{"compound": "Ta2C", "space_group": "Pnnm", "method": "PBEsol+SOC", "median phonon energy weighted by contribution to the resistivity at 77 K [meV]": 18}